We ran HSE06 on KCa2YBr8 (P2/m) and found that its theoretical band gap is 5.2 eV.
When C₅Mo₃Zr₂ (P6̄m2, No. 187) is calculated with r2SCAN, the theoretical band gap is 0.0 eV.